Cu2InAlS4 in I-42m, Mg on Al's site / r2SCAN with HSE06 band edges / (0/−) CTL above the VBM 0.15 eV / (0/−) CTL below the CBM 1.61 eV
monoclinic AsInLi4O6 in C2, point defect Mo_As / r2SCAN with HSE06 band edges (remark: further charges may be stable) / (+/0) CTL above the VBM 2.89 eV / (+/0) CTL below the CBM 2.00 eV / (0/−) CTL above the VBM 3.63 eV / (0/−) CTL below the CBM 1.26 eV
orthorhombic Cu2RbS4V in Ama2, point defect S_i / HSE06 / (0/−) CTL above the VBM 1.83 eV / (0/−) CTL below the CBM 0.31 eV
trigonal Li3Sb2Sm in P-3m1, point defect Mg_Li, site 2d at 1/3 2/3 0.15 / r2SCAN with HSE06 band edges (remark: 4f levels left out) / (+/0) CTL above the VBM 0.07 eV / (+/0) CTL below the CBM 0.00 eV